First-principles data

SrPb2Br6 (R-3m) was studied in r2SCAN with spin–orbit coupling, where its valence-band spin splitting Δv equals 0.00 meV, its valence-band spin-splitting strength αv equals 0.00 eV Å, its spin splitting of the conduction band equals 0.00 meV and its conduction-band spin-splitting constant α equals 0.00 eV Å. Ag(C4H4N2)(NO2) (C2/c, no. 15) was studied in r2SCAN with spin–orbit coupling, where its valence-band spin splitting Δv equals 0.00 meV, its valence-band spin-splitting strength αv equals 0.00 eV Å, its spin splitting of the conduction band equals 0.00 meV and its conduction-band spin-splitting constant α equals 0.00 eV Å.